Simulation summary

- tetradymite-type Bi2Te2Se [R-3m], at 600 K: r2SCAN+rVV10 cutoff frequency for 50% of the phonon heat transport 25 cm-1, cutoff frequency for 90% of the phonon heat transport 93 cm-1
- ordered W$_{0.25}$Mo$_{0.75}$TeS [P$\bar{6}$m2]: r2SCAN+rVV10 (remark: without LO-TO splitting) maximum zone-center phonon frequency (no LO-TO splitting) 438 cm-1
- Be2SnSiAs4 [I-4], +1.6% biaxial strain in the (110) plane, other dimensions held: HSE06 hybrid DFT lowest q = 0 optical phonon frequency ν$_{opt}$ (minus sign if imaginary) 103.0 cm-1
- Sc$_{2}$V$_{2}$Ge$_{2}$C [I4/mmm]: r2SCAN meta-GGA scandium electric field gradient (V$_{zz}$) -4.31 ×10²¹ V/m², Sc quadrupolar asymmetry parameter η$_{Q}$ 0.07, magnitude of the Sc quadrupole coupling constant 22.9 MHz, maximum scandium nuclear quadrupole resonance (NQR) frequency 4.92 MHz, vanadium electric field gradient (V$_{zz}$) -11.0 ×10²¹ V/m², V quadrupolar asymmetry parameter η$_{Q}$ 0.16
- tetragonal ZrO$_{2}$ (001)/HfO$_{2}$ (010) (Pbca) interface: r2SCAN+rVV10 with HSE06 band edges valence band lineup (ZrO$_{2}$ measured from HfO$_{2}$) -0.211 eV, conduction band lineup (ZrO$_{2}$ measured from HfO$_{2}$) -0.528 eV
- Y$_{3}$Mg$_{3}$PdCuZn [P$\bar{6}$]: r2SCAN meta-GGA CIE 1976 lightness 85, a* (CIELAB colour) -6, CIELAB b* 8, chroma C* 10
- Li (100)/Pd$_{4}$Se (001) interface: r2SCAN+rVV10 minimum distance across the interface d$_{min}$ 2.40 angstrom
- amorphous HfO$_{2}$-ZrO$_{2}$-SiO$_{2}$ (molar ratio 50:27:23): r2SCAN+rVV10 (remark: a learned potential made the glass) volumetric mass density 6.697 g/cm³, Young's modulus E 122.290 GPa, average number of nearest neighbors per cation 5.821, mean bond length ⟨d⟩ 2.035 angstrom, E$_{form}$ -3.506 eV per atom
- NaBa$_{3}$NbO$_{6}$ (sodium barium niobium oxide) [R$\bar{3}$c]: r2SCAN meta-GGA oxygen electric field gradient (V$_{zz}$) -0.64 ×10²¹ V/m², O quadrupolar asymmetry parameter η$_{Q}$ 0.69, magnitude of the O quadrupole coupling constant 0.394 MHz, maximum oxygen nuclear quadrupole resonance (NQR) frequency 0.110 MHz
- SrNiPdGe$_{2}$ (strontium nickel palladium germanide) [I$\bar{4}$m2]: r2SCAN meta-GGA spectral extent of optical hyperbolicity 0.00 eV, average interband ε₂ between 800 and 2500 nm 18
- C6H11N3O6 [P-1]: r2SCAN+rVV10 formation energy per atom -0.44 eV per atom
- ZrO$_{2}$ (zirconium oxide) [P4$_{2}$/nmc], O interstitial, in the growth limit that most favours this defect: r2SCAN with HSE06 band edges defect formation energy E^f for a mid-gap Fermi level 2.20 eV
- ordered Cd$_{0.75}$Hg$_{0.25}$Pt [I4/mmm], in the Cd$_{3}$Pt$_{4}$Zn lattice: PET-OMAD-S (machine-learned potential) lowest q = 0 optical phonon frequency ν$_{opt}$ (minus sign if imaginary) 80.36 cm-1
- Bi$_{5}$SbWO$_{12}$ [P1], under biaxial strain of +4.5% in the (010) plane, other dimensions fixed: r2SCAN meta-GGA static dielectric constant 32.8
- Rh3P2 [P-4m2], (100) surface, ending in RhP over Rh2P: r2SCAN meta-GGA work function φ 4.76 eV
- CdGeO$_{3}$ perovskite [Pnma]: r2SCAN meta-GGA vibrational free energy at 50 K 64 meV/atom, vibrational free energy at 100 K 63 meV/atom, vibrational free energy at 200 K 54 meV/atom, vibrational free energy at 298 K 37 meV/atom, vibrational free energy at 600 K -50 meV/atom, vibrational free energy at 1000 K -222 meV/atom